DFT results

- Ga5Al6SbAs10 in Imm2: HSE06 computed bandgap energy 1.31 eV